- ZnBe3Se4 (space group I-42m), carriers: holes: full matrix elements in PBEsol, on HSE06's bands μp (full-matrix-element calculation) 150 cm2/V·s